| crystal | method | net magnetic moment [μB per formula unit] |
|---|---|---|
| stannite Cu2ZnGeSe4 | DFT-r2SCAN | 0.00 |